ScTaO<sub>4</sub> (I-4m2)
functional: GGA-PBEsol
unit cell volume: 156.6 Å³
number of formula units Z: 2

MgZrO<sub>3</sub> (R-3c)
functional: GGA-PBEsol
conventional cell volume (hexagonal axes, 30 atoms): 358.6 Å³

Rb<sub>7</sub>Mn<sub>8</sub>F<sub>23</sub> (Amm2)
functional: r2SCAN+U
unit cell volume (76 atoms): 1212 Å³

ScP<sub>2</sub> (P6/mmm)
functional: GGA-PBEsol
volume of the conventional unit cell (Z = 1): 48.54 Å³

PrPdIn (P-62m)
functional: r²SCAN
unit cell volume: 211.9 Å³
number of formula units Z: 3

NbGeC<sub>2</sub> (P3m1)
functional: MACE-MPA-0 (machine-learned potential)
unit cell volume (Z = 4): 209.3 Å³

PdTe<sub>2</sub> (Pbca)
functional: vdW-DF-cx
unit cell volume: 295.2 Å³
number of atoms in the cell: 12

CdZnS<sub>2</sub> (P3m1)
functional: PBE+D3(BJ)
conventional cell volume: 89.85 Å³
number of formula units Z: 1